r2SCAN meta-GGA gives BiSc2O (space group P4/nmm) a N(E) within ~0.2 eV of EF of 0.444 states/eV per atom.